DFT results

r2SCAN predicts that monoclinic Rb2Th(AsO4)2 in P21/c has a n(As 4s) per atom summed over filled states of 0.5, a mean energy of the filled arsenic 4s states measured from the valence band edge of -7.43 eV, a n(As 4p) per atom summed over filled states of 1.2, a mean energy of the filled arsenic 4p states measured from the valence band edge of -3.98 eV, a n(O 2p) per atom summed over filled states of 4.9 and a mean energy of the filled oxygen 2p states measured from the valence band edge of -1.66 eV.
r2SCAN gives Sc2ZrNi4Si4 in Immm a n(Si 3p) per atom summed over filled states of 3.2 and a centroid of the occupied Si 3p PDOS (EF = 0) of -3.44 eV.
r²SCAN+rVV10 gives triclinic C28H34CuN4O6 in P-1 a n(C 2p) per atom summed over filled states of 2.8, a mean energy of the filled carbon 2p states measured from the valence band edge of -4.94 eV, a n(O 2p) per atom summed over filled states of 4.7 and a mean energy of the filled oxygen 2p states measured from the valence band edge of -3.66 eV.
r2SCAN gives K4SnO4 in P-1 a n(K 3p) per atom summed over filled states of 6.0, a mean energy of the filled potassium 3p states measured from the valence band edge of -12.08 eV, a n(Sn 5s) per atom summed over filled states of 0.9, a mean energy of the filled tin 5s states measured from the valence band edge of -7.12 eV, a n(Sn 5p) per atom summed over filled states of 1.0 and a mean energy of the filled tin 5p states measured from the valence band edge of -1.99 eV.
r²SCAN+U gives rhombohedral CaCd2NpO6 in R3 a n(O 2p) per atom summed over filled states of 4.9 and a mean energy of the filled oxygen 2p states measured from the valence band edge of -1.78 eV.
r²SCAN+U gives monoclinic LiPuBr5 in C2/c a n(Pu 6d) per atom summed over filled states of 2.2, a n(Pu 5f) per atom summed over filled states of 4.9, a mean energy of the filled plutonium 5f states measured from the valence band edge of -1.81 eV, a n(Br 4p) per atom summed over filled states of 5.3 and a mean energy of the filled bromine 4p states measured from the valence band edge of -1.26 eV.
r2SCAN gives monoclinic Cs2K3TlF6 in C2/m a n(Tl 6p) per atom summed over filled states of 0.5, a mean energy of the filled thallium 6p states measured from the valence band edge of -2.29 eV, a n(F 2p) per atom summed over filled states of 5.8 and a mean energy of the filled fluorine 2p states measured from the valence band edge of -1.46 eV.
r²SCAN+U gives Ca2CeMoO6 in P21/c a n(Ce 5d) per atom summed over filled states of 1.5, a mean energy of the filled cerium 5d states measured from the valence band edge of -4.33 eV, a n(Ce 4f) per atom summed over filled states of 0.9, a mean energy of the filled cerium 4f states measured from the valence band edge of -2.66 eV, a n(Mo 4d) per atom summed over filled states of 3.7 and a mean energy of the filled molybdenum 4d states measured from the valence band edge of -3.94 eV.